rhombohedral VFe4AlSi2 (#166), at 300 K / r2SCAN meta-GGA / phonon thermal conductivity (κ_ph) 52 W/(m K) / isotopically pure lattice thermal conductivity 57 W/(m K) / lattice contribution to the thermal conductivity with 100 nm grains 33 W/(m K) / lattice thermal diffusivity (D_lat) 16 mm²/s / C_V 3.22 MJ/(m³ K) / anharmonic linewidth/frequency (heat-capacity-weighted, %) 0.20
hexagonal Y2AgAuO4 (#187), at 600 K / r2SCAN meta-GGA / κ_ph ∥ a 5.0 W/(m K) / lattice thermal conductivity along the b axis 5.0 W/(m K) / lattice thermal conductivity along [001] 6.4 W/(m K)